formula  space group  theory  result
W7PbCa23PoO48  #2  r2SCAN  volume of the unit cell (Z = 1) 1043 Å³
GaAlS3  Cc  PBEsol  volume of the unit cell (Z = 4) 425.3 Å³
LuAg2  I4/mmm  r2SCANh  conventional cell volume (Z = 2) 120.5 Å³; volume per atom 20.08 Å³
Co4BiO8  #12  r2SCAN+U  unit cell volume 302.4 Å³; number of formula units Z 2
Zn2Cu4Y3  #12  r2SCAN  conventional cell volume (18 atoms) 334.4 Å³
ZnMoO4  Cmcm  PET-OMat-S (machine-learned potential)  unit-cell volume (24 atoms) 331.5 Å³; volume per atom 13.81 Å³
BaCd2AgZn  Fmm2  PBEsol  volume of the unit cell 491.3 Å³; number of formula units Z 4
W3MoZr4Si4  #12  PET-MAD-S 1.6 (machine-learned potential)  unit cell volume 411.1 Å³; number of formula units Z 2
GaTe  #139  PBEsol  volume of the conventional unit cell 195.0 Å³; number of atoms in the cell 8
Al4Pt2Mn  #166  r2SCAN  cell volume (hexagonal axes, 21 atoms) 323.0 Å³; volume per atom 15.38 Å³
BeB2  #164  r2SCAN  volume of the conventional unit cell 43.74 Å³; number of formula units Z 2
WAsBr  #186  r2SCAN+D3(BJ)  unit-cell volume (6 atoms) 124.8 Å³; volume per atom 20.81 Å³
NiGe  P4/nmm  HSE06  unit cell volume 51.44 Å³; number of formula units Z 2
Mg4GaPb  P4/mmm  PBEsol  volume of the conventional unit cell 146.2 Å³; number of formula units Z 1
TaAlPb2O6  #123  r2SCAN  unit cell volume (10 atoms) 121.4 Å³
In2Te5(I)  -  r2SCAN+rVV10  conventional cell volume (Z = 4) 984.8 Å³; volume per atom 35.17 Å³
MgO  -  WC  cell volume V 76.44 Å³; number of formula units Z 4
PdBi2BaO5  #127  AM05  volume of the unit cell (Z = 2) 265.8 Å³; volume per atom 14.77 Å³
BiAuSr  #194  r2SCAN+rVV10  volume of the unit cell 175.7 Å³; number of formula units Z 2; volume per atom 29.29 Å³
rock-salt RbI  -  PBE+D3  volume of the unit cell 392.6 Å³; number of atoms in the cell 8
NiLiO6I  #149  HSE06  unit cell volume 97.80 Å³; number of formula units Z 1
CoRu2  #164  MACE-MPA-0 (machine-learned potential)  unit-cell volume (Z = 1) 39.42 Å³; volume per atom 13.14 Å³
NaU(SO4)2·H2O  P3221  r2SCAN+U  cell volume V 557.6 Å³; number of formula units Z 3
alpha-Ta2SrO6  -  r2SCANh  cell volume (Z = 4) 472.0 Å³
Mn3CuO2F6  #14  PBE+U  cell volume 290.9 Å³; number of formula units Z 2; volume per atom 12.12 Å³
Al2CoNb  #123  PET-OMat-S (machine-learned potential)  unit cell volume (Z = 1) 58.34 Å³
TbNaO2  #74  PBEsol  cell volume 427.8 Å³; number of atoms in the cell 32
Zr5PbB8Bi  #156  r2SCAN+rVV10  unit cell volume 204.1 Å³; number of atoms in the cell 15
RuB  P-6m2  optB88-vdW  cell volume 20.61 Å³; number of atoms in the cell 2; volume per atom 10.30 Å³
In3SbSe2  #71  r2SCAN  conventional cell volume 314.4 Å³; number of atoms in the cell 12
WTaSi  Cmcm  LDA  unit cell volume 184.0 Å³; number of formula units Z 4; volume per atom 15.34 Å³
Sr2AsCl  #166  PBEsol  unit cell volume (hexagonal axes, Z = 3) 361.1 Å³